Calculated properties

Crystal	Symmetry	Method	Mean atomic volume [A^3/atom]
Ba3Ca2Mg3	Immm, no. 71	r²SCAN	42.6